According to the study of adsorption in HSE06 (starting from r²SCAN's structures), the (110) face of chalcopyrite magnesium silicon arsenide has an energy of oxygen adsorption with the Heyd–Scuseria–Ernzerhof (HSE06) functional of 0.11 eV, an energy of sulfur adsorption with the Heyd–Scuseria–Ernzerhof (HSE06) functional of -0.24 eV and an E_ads(O) − E_ads(S) (HSE06) of 0.35 eV.
At the the study of adsorption in HSE06 (starting from r²SCAN's structures) level, the (10-14) surface of TiCrC2 (space group R-3m) shows an energy of oxygen adsorption with the Heyd–Scuseria–Ernzerhof (HSE06) functional of -0.033 eV.